When MnRu2Sn in R-3m (on the lattice of MnRu2Ga) is calculated with DFT-PBEsol, the avg. NN distance rNN is 2.551 angstrom and the average nearest-neighbor distance at the 8-coordinate Sn site is 2.560 angstrom.
When Zn2GeS4 in I-42m is calculated with DFT-HSE06, the calculated Eg^dir is 3.62 eV and the calculated electronic band gap Eg with SOC included is 3.61 eV.
When AgAsSe2 in R-3m is calculated with DFT-r2SCAN (remark: has imaginary modes), the clamped-ion dielectric permittivity ε(∞) is 28.2, the n is 5.31, the linear birefringence is 1.348, the sub-bandgap reflectance is 0.466, the electronic part of the polarisability (αel) is 18.4 Å³ per formula unit and the largest ωLO among the polar modes is 212 cm-1.
When a film of cubic PtSn2(110) on t-HfO2(100) is calculated with r2SCAN+rVV10 (remark: this method failed a lab check: work of separation), the interface separation energy is 0.880 J/m².
We ran DFT-r2SCAN on La5InAl5 intermetallic in P-6m2 and found that its relative increase in electrical resistivity with temperature at 300 K is 0.35 % per K, its ρ(77 K) is 27 μΩ·cm, its resistivity of a 8 nm nanowire along the most favorable of the three axes at 300 K is 170 μΩ·cm, its current-weighted average electron MFP ⟨ℓ⟩ at 300 K is 2.4 nm, its transport relaxation time τtr (Drude model, 300 K) is 7.7 fs and its electronic part of the thermal conductivity at 300 K derived from the electrical resistivity via the W–F law is 5.2 W/mK.
When Zr6TaN8 (zirconium tantalum nitride) in Fm-3m is calculated with DFT-r2SCAN, the magnetization M is 0.0 Bohr magnetons per atom.
When RbOs2O6 (rubidium osmium oxide) in Fd-3m is calculated with DFT-r2SCAN, the plasmonic figure of merit −ε′/ε″ at 633 nm is 0.86, the percentage of solar radiation absorbed by an opaque slab is 54 %, the VLT (10 nm film) is 74 % and the mean imaginary dielectric constant ε₂ due to interband transitions at wavelengths of 800 to 2500 nm is 22.
We ran DFT-r2SCAN on SrAg2SnO4 in P-1 and found that its magnetization M is 0.0 Bohr magnetons per atom.
When LuCu2O4 (lutetium copper oxide) in C2/c is calculated with DFT-r2SCAN, the bulk elastic modulus is 183 GPa.
We ran DFT-PBEsol on Ag3TiAl4 in P4/mmm (on the lattice of Ag3CoAl4) and found that its density of states within about 0.2 eV of the Fermi energy is 0.309 states/eV per atom.
We ran r2SCAN+rVV10 on Rb3Y2HfS6 (rubidium yttrium hafnium sulfide) in C2/m and found that its Bader volume averaged over Rb sites is 26.2 Å3, its Bader volume averaged over Y sites is 14.8 Å3, its Bader volume averaged over Hf sites is 13.1 Å3 and its Bader volume averaged over S sites is 30.7 Å3.
We ran DFT-r2SCAN on Pd2Cu intermetallic in I4/mmm and found that its ε2 at 3 eV excluding the intraband (Drude) term is 9.6 and its ε2 at 5 eV excluding the intraband (Drude) term is 6.1.
When Hf2Pb2CGe3 in Pmm2 is calculated with DFT-PBEsol (remark: without LO-TO splitting), the highest-frequency Γ mode without LO–TO splitting is 595 cm-1.
We ran r2SCAN+U on CeCd2MnO6 (cerium cadmium manganese oxide) in P21/c and found that its energy above the convex hull is 108 meV per atom and its density is 7.01 g/cc.
We ran r2SCAN shifted to the HSE06 gap on 2H-NaTaS2 and found that its calculated absorption onset relative to the band gap is 0.88 eV, its absorption threshold for vertical transitions at α = 10 μm⁻¹ is 2.04 eV and its η_max of an ideal 0.5 μm thick solar cell (direct transitions only) is 10.7 %.
When perovskite YFO is calculated with DFT-r2SCAN, the site-averaged Fe spin moment (incl. induced contributions) is 4.73 μB.
We ran r2SCAN+rVV10 with HSE06 band edges on N on Se's site in Ba2TeSe2 in I4/mmm (in the growth that favours it most) and found that its formation energy (EF = Eg/2) is 3.82 eV.
We ran HSE06+BSE on SnSiO4 in P312 (P312 order with 88% unlike pairs) and found that its binding energy of the first direct exciton is 1.782 eV, its spectral position of the lowest-energy bright exciton is 3.559 eV and its index of refraction at 589 nm (excitons included) is 1.607.
We ran DFT-HSE06 on V_Si-V_Si in 4H-carborundum in P63mc (remark: v_Si–v_Si(-4) can rearrange into a lower defect; v_Si–v_Si(-4) may not be converged; shallow levels aren't counted) and found that its lowest stable net charge is -4 e.
We ran DFT-r2SCAN on ZrTaC2 (zirconium tantalum carbide) in P4/mmm and found that its ΔEf is -0.8 eV/atom.
We ran r2SCAN+rVV10 shifted to the HSE06 gap on Mg2GeSe4 in I-42m and found that its absorption threshold for vertical transitions at α = 1 μm⁻¹ is 3.45 eV, its calculated absorption onset relative to the band gap is 0.83 eV, its absorption threshold for vertical transitions at α = 10 μm⁻¹ is 3.75 eV, its absorption coefficient at 589 nm from direct transitions is 0.00 per μm and its η_max of an ideal 0.5 μm thick solar cell (direct transitions only) is 1.2 %.
When TiRu2Al3 in Pm is calculated with PET-MAD-S 1.6 (machine-learned potential), the minimum optical phonon frequency ω_min at the Γ point (imaginary modes negative) is 117.1 cm-1.
When LaCuAuSi2 (lanthanum copper gold silicide) in I-4m2 is calculated with DFT-r2SCAN, the ε2 at 3 eV excluding the intraband (Drude) term is 15 and the ε2 at 5 eV excluding the intraband (Drude) term is 9.7.
When Co_Zr in CuInZrSe3 (copper indium zirconium selenide) in Cmcm is calculated with r2SCAN with HSE06 band edges (remark: further charges may be stable), the 0–0 transition energy for hole capture starting from charge state -3 is 0.46 eV, the relaxation energy E_rel (hole capture, initial charge -3) is 0.32 eV, the average phonon energy for hole capture in charge state -3 is 10 meV, the HR factor S, lower limit (h⁺ capture, charge state -3) is 32.9 and the classical hole capture barrier (q = -3) is 0.01 eV.